Simulation summary

r2SCAN+rVV10 run on BaAu2SnSe4 (space group C2221) finished: bulk modulus B_0 = 34 GPa